Computed values

crystal & method & shortest interatomic distance across the interface [Å] \\
\hline
P3221 SiO2(01-11) on R-3c AlF3(10-14) & r2SCAN+rVV10 & 1.59 \\